Simulation summary

PbSnS₂ (space group #166) was studied in PBEsol, where its volume of the conventional unit cell (hexagonal axes) equals 592.4 Å³ and its number of formula units Z equals 6. L12 NbIr₃ was studied in PBE, where its volume of the conventional unit cell equals 60.33 Å³, its number of atoms in the cell equals 4 and its volume per atom equals 15.08 Å³. Within PET-OMat-S+D3(BJ) (machine-learned potential), MgCdZn₄Se₆ (space group #25) is found to have a volume of the conventional unit cell (Z = 1) of 289.6 Å³ and a volume per atom of 24.13 Å³. Within HSE06+D3, Sr2YNbO6 (space group P21/c) is found to have a unit cell volume of 272.6 Å³ and a number of formula units Z of 2. Within PBE+D3, AlBNP (space group #187) is found to have a unit cell volume of 59.04 Å³, a number of formula units Z of 1 and a volume per atom of 14.76 Å³. hexagonal Mn5Si3 (space group P63/mcm) was studied in PET-OMat (a learned potential that was trained on PBE), at its own relaxed structure and not DFT's, where its volume of the conventional unit cell (16 atoms) equals 187.4 Å³. Pb₂Zn₅S₄Se₃ (space group #160) was studied in r2SCAN, where its volume of the unit cell (hexagonal axes, 42 atoms) equals 1028 Å³. Within LDA, ordered MgGeP₁.₅As₀.₅ (space group #5) is found to have a cell volume V (16 atoms) of 357.8 Å³. Within rev-vdW-DF2, Sb₂O₂Te (space group #160) is found to have a cell volume (hexagonal axes) of 302.1 Å³ and a number of formula units Z of 3. AlIn₃S₂Se₄ (space group #8) was studied in PBEsol, where its volume of the conventional unit cell equals 629.4 Å³ and its number of formula units Z equals 2. Within vdW-DF, Ba3MgO (space group Pm-3m) is found to have a unit cell volume (Z = 1) of 178.4 Å³ and a volume per atom of 35.69 Å³. LuLa₃O (space group #221) was studied in PBEsol, where its unit-cell volume equals 130.2 Å³ and its number of atoms in the cell equals 5. Pb5ZnSe2Te4 (space group P3m1) was studied in PBEsol+U, where its unit-cell volume equals 459.1 Å³ and its number of atoms in the cell equals 12. Within r2SCAN, WFeIr₂ (space group #47) is found to have a volume of the conventional unit cell of 56.40 Å³ and a number of formula units Z of 1. Within PET-OMAD-S (machine-learned potential), KYIn₂I₃Cl₃ (space group #1) is found to have a unit cell volume of 363.9 Å³, a number of atoms in the cell of 10 and a volume per atom of 36.39 Å³. Within HSE06, C54 titanium digermanide is found to have a unit cell volume (Z = 8) of 375.5 Å³.